DFT results

TiPt$_{7}$ (#187); AM05; theoretical electronic band gap: 0.0 eV
SrMnPb (#129), same cell size and shape as SrMnGe; r2SCAN meta-GGA; theoretical electronic band gap: 0.0 eV